Computed values

When tetragonal Nb4Cr (space group I4/m, no. 87) is calculated with r2SCAN, the unit-cell volume is 167.4 Å³ and the number of formula units Z is 2.
When tetragonal Sr2InBi4 (space group I4/mmm, no. 139) is calculated with r²SCAN+rVV10, the unit-cell volume is 474.3 Å³, the number of atoms in the cell is 14 and the volume per atom is 33.88 Å³.
When trigonal In2AlNP2 (space group P3m1, no. 156) is calculated with MACE-MPA-0 (machine-learned potential), the unit-cell volume is 124.7 Å³ and the number of formula units Z is 1.
We ran PBEsol on tetragonal Zr3Ir (space group I-42m, no. 121) and found that its unit-cell volume is 642.7 Å³, its number of formula units Z is 8 and its volume per atom is 20.08 Å³.